Calculated properties

Crystal, Space group, Method, Result
BeAg2SnS4, "I-42m, #121", DFT (PBEsol), volume of the unit cell 328.0 Å³; number of formula units Z 2; volume per atom 20.50 Å³
CaMg2In, F-43m, r2SCAN meta-GGA, volume of the unit cell 397.3 Å³; number of atoms in the cell 16
ZrCoC, "P-62m, #189", r2SCAN+rVV10, volume of the unit cell (9 atoms) 102.1 Å³
SrCa3Pt2, "Pmc2_1, #26", r2SCAN meta-GGA, volume of the unit cell 325.7 Å³; number of atoms in the cell 12; volume per atom 27.14 Å³
C4H9NO2, "C2/c, #15", r2SCAN+rVV10, volume of the unit cell 1029 Å³; number of formula units Z 8; volume per atom 8.040 Å³
NbVMoO8, Cm, MACE-MPA-0 (machine-learned potential), volume of the unit cell (Z = 2) 314.3 Å³
MoNbV2C3, "R3m, #160", MACE-MPA-0 (machine-learned potential), volume of the unit cell (hexagonal axes) 229.7 Å³; number of formula units Z 3
Ba3SrNb2O9, "P-3m1, #164", PET-MAD-S 1.6 (machine-learned potential), volume of the unit cell (15 atoms) 234.8 Å³; volume per atom 15.66 Å³
LaScCuNi3, "P3m1, #156", DFT (PBEsol), volume of the unit cell (6 atoms) 99.50 Å³
LiGdZn6Ni8(CN)32, "P222, #16", r2SCAN meta-GGA, volume of the unit cell 1283 Å³; number of atoms in the cell 80; volume per atom 16.04 Å³
Pd8NiPt, "Cmmm, #65", DFT (PBEsol), volume of the unit cell (Z = 2) 284.7 Å³
Ba3Fe2IrO9, "P-3m1, #164", r2SCAN+U, volume of the unit cell (Z = 1) 197.4 Å³; volume per atom 13.16 Å³
GeHfSiO6, "P1, #1", DFT (PBEsol), volume of the unit cell 142.9 Å³; number of formula units Z 1
Na2SrPbBr6, R3, DFT (PBEsol), volume of the unit cell (hexagonal axes) 987.0 Å³; number of formula units Z 3; volume per atom 32.90 Å³
Ni5IrIn3Sn3, "Pmm2, #25", r2SCAN meta-GGA, volume of the unit cell (12 atoms) 210.1 Å³; volume per atom 17.51 Å³
Ir3Ni, "P-6m2, #187", DFT-LDA, volume of the unit cell 52.20 Å³; number of atoms in the cell 4; volume per atom 13.05 Å³
Fe2Pd6Cu, "Fmmm, #69", PET-OMat-S (machine-learned potential), volume of the unit cell (36 atoms) 519.2 Å³
CoNi3B4, Cm, optPBE-vdW, volume of the unit cell (Z = 2) 129.9 Å³
Ga2AlP3, "I-4m2, #119", DFT (PBEsol), volume of the unit cell (12 atoms) 242.6 Å³; volume per atom 20.22 Å³
Rb2NbVBr6, "P-3m1, #164", r2SCAN+rVV10, volume of the unit cell 296.6 Å³; number of formula units Z 1
CsTlHgSe2, "P2/c, #13", r2SCAN+rVV10, volume of the unit cell (10 atoms) 337.5 Å³
SrLaGaO4 (strontium lanthanum gallate), "I4mm, #107", SevenNet-l3i5 (machine-learned potential), volume of the unit cell (Z = 2) 191.4 Å³
MgSnO2, "P4mm, #99", PBE+D3(BJ), volume of the unit cell 68.36 Å³; number of formula units Z 1
Pt (platinum), -, r2SCAN+rVV10, volume of the unit cell (4 atoms) 60.90 Å³; volume per atom 15.23 Å³